formula; space group; system; theory; remark; result
Pnma SrCaSn(001) on P63/mmc MoSe2(0001); -; -; r²SCAN+rVV10; -; "work of separation W_sep 0.680 J m-2; shortest nearest-neighbor distance across the interface 2.96 Å; interface dipole potential -1.64 eV"
orthorhombic Ba₃PN; Pmc2₁; -; r²SCAN+rVV10; -; m_e* 0.60 m_e
tetragonal Ag₃AsS₄; I4̄2m; selenium replacing sulfur, 1 in 32; DSH; -; "computed max. energy gap near E_F 1.921 eV; computed energy of the lowest unoccupied state relative to the highest occupied state 1.921 eV"
trigonal Zn₂Hg₄Se₅Te; P3m1; -; HISS; -; computed band-gap energy 0.18 eV
orthorhombic zirconium palladium antimonide ZrPdSb; Pnma; -; r2SCAN meta-GGA; -; "shear modulus μ 35 GPa; modulus of elasticity 97 GPa"
trigonal Mn-Co-Al compound Mn₂Co₃Al; P3̄m1; double counting: fixed, bands: r2scan, kelvin: 600, wavelength: 5000; r²SCAN+DMFT at 600 K with a fixed double counting, paramagnetic, from the conductivity under 0.5 eV; -; effective plasma frequency ω_p from the DMFT optical spectral weight below 0.5 eV 3.51 eV
TlRh(SO4)2; C2/m; -; r2SCAN meta-GGA; -; "b-axis hole effective mass 1.3 m_e; m_h* (∥ c) 3.0 m_e"
rhombohedral Zr-Zn-In compound Zr₂Zn₁₆In; R3m; -; r2SCAN meta-GGA; -; "imaginary part of the interband dielectric function at 3 eV 34; imaginary part of the interband dielectric function at 5 eV 6.2"
cubic holmium gallium sulfide Ho₄GaS₃; Pm3̄m; -; Meep, on r²SCAN; -; "WGP extinction ratio at 365 nm 13.5 dB; wire-grid transmission for the passed polarisation at 365 nm 63 %"
tetragonal beryllium cadmium selenide BeCd₃Se₄; I4̄2m; -; mBJ; -; m_e* 0.20 m_e
MoW on amorphous HfO2; -; -; r²SCAN with HSE06 band edges; "a learned potential made the glass; doubtful"; p-type Schottky barrier 3.975 eV
rhombohedral indium phosphide InP₃; R3̄m; -; r2SCAN meta-GGA; -; "temperature coefficient of resistivity at 300 K 0.38 % per K; ρ(77 K) 11 uOhm cm; ρ_wire (8 nm, 300 K, best of three axes) 190 uOhm cm; electronic mean free path λ at T = 300 K weighted by contribution to the current 14 nm; Drude lifetime τ_D at T = 300 K 22 fs; κ_e (Wiedemann–Franz, 300 K) 9.5 W/(m·K)"
trigonal holmium nitride Ho₃N₂(101̄1); P3̄m1; -; r2SCAN meta-GGA; -; E_vac − E_F 2.91 eV
rhombohedral niobium gallium carbide Nb₂GaC; R3̄m; -; r2SCAN meta-GGA; -; "modulus of the gallium nuclear quadrupole coupling e²Qq/h 64.1 MHz; position of the highest-frequency peak in the gallium NQR spectrum 32.0 MHz; V_zz at the C nucleus 0.15 ×10²¹ V/m²; quadrupole asymmetry parameter for carbon 0.00"
Na2Ti4O9; C2/m; -; r²SCAN + SOC; -; "SOC-induced valence-band spin splitting 0.00 meV; valence-band spin-splitting strength α_v 0.00 eV Å; SOC-induced conduction-band spin splitting 0.00 meV; spin-splitting parameter α of the conduction band 0.00 eV Å"
Hf2TiCrN4; Pmm2; -1.6% biaxial strain in the (100) plane; DFT (PBEsol); -; "d_max from N to its first coordination shell 2.243 Å; perpendicular strain ε_⊥ along the (100) normal 0.999 %"
hexagonal manganese cobalt silicide Mn₂Co₃Si; P6₃/mmc; double counting: fixed, bands: r2scan, kelvin: 600; r²SCAN+DMFT at 600 K with a fixed double counting; -; "relative DMFT spectral weight of the magnetic ions at the poorer gap edge (taken as 0 for no gap or a gap set by a wide band) 0.00 %; mean persistent Mn moment (DMFT) 3.29 μB"
orthorhombic scandium gallium antimonide Sc₅Ga₂Sb; Cmcm; -; r²SCAN+rVV10; -; ΔH_f -0.77 eV/atom
tetragonal iron gallium germanide Fe₆GaGe; P4/mmm; -; r2SCAN meta-GGA; -; "saturation magnetic polarisation J_s 1.81 T; spin polarization ratio at the Fermi level -35 %"
film of LaMg₂(110) (Fd3̄m) on ZnTe(110) (F4̄3m); -; -; r²SCAN+rVV10 with HSE06 band edges; this method failed a lab check: a barrier's change between two metals on one substrate; "n-type Schottky barrier 0.882 eV; p-type Schottky barrier 1.15 eV"
orthorhombic Cu₂GeTeSe₂; Cmc2₁; -; DFT (PBEsol); -; computed band-gap energy 0.00 eV
orthorhombic lutetium zirconium nitride LuZr₃N₄; Cmmm; -; r2SCAN meta-GGA; -; "electron-phonon coupling parameter 0.669; electronic MFP λ_e (T = 300 K) 5.490 nm"
tetragonal barium ruthenium copper nitride Ba₂RuCuN; P4/mmm; -; r²SCAN+rVV10; -; "imaginary part of the interband dielectric function at 3 eV 7.0; imaginary part of the interband dielectric function at 5 eV 3.3"
orthorhombic MoPt₂GeSi₂; Pmc2₁; -; r2SCAN meta-GGA; -; "modulus of the germanium nuclear quadrupole coupling e²Qq/h 42.7 MHz; position of the highest-frequency peak in the germanium NQR spectrum 6.90 MHz"
orthorhombic lithium praseodymium hafnium nitride LiPrHf₂N₄; Cmcm; -; HSE06 hybrid DFT; 4f levels left out; computed band-gap energy 0.81 eV
olshanskyite (Ca₂[B₃O₃(OH)₆](OH)·3H₂O); -; -; r2SCAN meta-GGA; -; "elastic tensor component C24 -4.5 GPa; elastic tensor component C25 2.3 GPa; elastic tensor component C26 -4.8 GPa; elastic tensor component C34 1.0 GPa; elastic tensor component C35 6.9 GPa; elastic tensor component C36 1.7 GPa"
monoclinic LaMgMnSnO₆; Pc; -; r²SCAN+U; -; net magnetic moment μ 0.00 μ_B/atom
HgIn4SnS8; R3m; -; r2SCAN meta-GGA; -; "average atomic basin volume of mercury from Bader analysis 26.1 Å3; average atomic basin volume of indium from Bader analysis 16.9 Å3; average atomic basin volume of tin from Bader analysis 19.9 Å3; average atomic basin volume of sulfur from Bader analysis 28.2 Å3"
Sr2Pd3CuGa4; P-4m2; -; r2SCAN meta-GGA; -; "CIE L* 87; redness (a*) -1; b* 7; chroma in the CIE L*a*b* colour space 8"
orthorhombic ordered Pd₃Te₀.₅Se₀.₅; Amm2; -; r2SCAN meta-GGA; -; "imaginary part of the interband dielectric function at 3 eV 12; imaginary part of the interband dielectric function at 5 eV 5.7"
monoclinic MgMn₂Ge₄O₁₂; C2; -; r²SCAN+U; -; saturation magnetic polarisation J_s 0.41 T
monoclinic titanium iridium bismuth arsenide Ti₂Ir₂BiAs; Pm; sulfur replacing arsenic, site 1b at 0.12 0.5 0.88; HSE06 hybrid DFT; further charges may be stable; "transition level ε(1+/0) measured from the VBM 1.16 eV; donor ionization energy (1+/0) 0.08 eV"